We ran GW (G₀W₀@r2SCAN) on HgZn7S6Te2 [P3m1, #156] and found that its theoretical min. direct gap is 1.170 eV.
We ran HISS on Sr2MgAu3Ga4 [P-4m2] and found that its density of states N(E) averaged over approximately EF ± 0.4 eV is 0.394 states/eV per atom.
When LaYScAlO6 [R3] is calculated with r2SCAN+rVV10, the theoretical min. direct gap is 4.892 eV.
When RbNiRuCl6 [P312, #149] is calculated with r2SCAN+U+rVV10 shifted to the HSE06 gap, the theoretical absorption threshold measured from the band-gap energy is 0.10 eV, the photon energy at which the direct absorption coefficient reaches 10 μm⁻¹ is 3.78 eV, the direct absorption coefficient at 589 nm is 0.00 per μm and the ideal PCE at 0.5 μm absorber thickness (direct transitions only) is 10.1 %.
We ran r2SCAN+rVV10 on rhombohedral BaGeF6 (11-20)/hexagonal SrCuAs (0001) and found that its work of interfacial separation is 1.12 J/m^2, its shortest nearest-neighbor distance across the interface is 2.29 Å and its interfacial dipole shift is 0.90 eV.
When the Mössbauer hyperfine parameters of 193Ir in Sr2IrCuIn4 [Amm2, #38] is calculated with DFT-r2SCAN, the Ir Mössbauer isomer shift with respect to iridium metal is -0.12 mm/s.
When AgGeTaO5 [C2/c, #15] is calculated with DFT-r2SCAN, the net magnetic moment μ is 0.00 μ_B/atom.
When LiHF2 [R-3m, #166] is calculated with DFT-HSE06, the V/N is 8.4 A^3/atom.
We ran DFT-r2SCAN on MoPt12Al3 [P4/mmm, #123] and found that its D(EF) is 0.52 per eV per atom.
When LiBF4 [P3121, #152] is calculated with DFT-r2SCAN, the shortest B–F distance is 1.40 Å and the shortest Li–F distance is 1.85 Å.
When CuZnP2O7 [P21/c, #14] is calculated with r2SCAN+U, the average QTAIM charge of Cu is 1.35 e, the average QTAIM charge of Zn is 1.48 e, the average QTAIM charge of P is 3.89 e and the average QTAIM charge of O is -1.52 e.
When CaPd4GaSn2 [R-3m] is calculated with DFT-r2SCAN, the orbital-resolved DOS at EF for Ca 3d (eV⁻¹ per Ca atom) is 0.34, the orbital-resolved DOS at EF for Pd 4d (eV⁻¹ per Pd atom) is 0.24, the orbital-resolved DOS at EF for Ga 4s (eV⁻¹ per Ga atom) is 0.091, the orbital-resolved DOS at EF for Ga 4p (eV⁻¹ per Ga atom) is 0.22, the orbital-resolved DOS at EF for Sn 5s (eV⁻¹ per Sn atom) is 0.080 and the orbital-resolved DOS at EF for Sn 5p (eV⁻¹ per Sn atom) is 0.48.